Crystal & Symmetry & System & experiment & Method & Result \\
\hline
HfPtSn & No. 216 & - & - & r2SCAN & D_calc 12.80 g/cm³; decomposition energy (negative if stable) -231 meV/atom; cohesive energy Ec 6.19 eV/atom \\
W2SeTe3 & P3m1 & -0.8% biaxial strain in the (0001) plane & - & PBE+D3(BJ) & lowest zone-center optical phonon frequency (negative if imaginary) 28.70 cm-1 \\
LiHSe & No. 176 & - & - & PBE & total magnetic moment per atom 0.00 μB/atom \\
ZnAl2S4 & I-4 & - & ZnAl2S4 (wurtzite, P63mc): density = 2.63 g/cm³ (prepared at 1100 C, pycnometry) & PBE & D_calc 2.75 g/cm³; decomposition energy (negative if stable) 10 meV/atom; cohesive energy Ec 3.91 eV/atom \\
GdCu2NiO6 & P-1 & - & - & r2SCAN & D_calc 5.63 g/cm³; decomposition energy (negative if stable) 185 meV/atom; cohesive energy Ec 4.74 eV/atom \\
Cs2PbCl6 & No. 225 & biaxial ε∥ = -1.2%, (001) plane & - & PBEsol & lowest zone-center optical phonon frequency (negative if imaginary) 42.40 cm-1 \\
CaTeO3 & No. 62 & - & - & a calculation of effective masses (r²SCAN on HSE06's structure, without spin-orbit coupling) & electron effective mass in the lightest direction 0.88 m_0; effective electron mass mn* in the direction of largest mass 4.60 m_0; electron density-of-states effective mass 5.33 m_0; energy separation to the next conduction band at the CBM 0.26 eV; minimum energy separation to the next conduction band for states near the CBM 0.00 eV; abs(Ec↑ − Ec↓) 0.00 eV \\
Li2FeSiO4 & I-4 & - & - & r²SCAN+U & largest atom-resolved magnetic moment 3.32 μ_B; saturation magnetic polarisation Js 0.00 T; E(lowest non-FM order) − E(FM) -2.6 meV per magnetic atom \\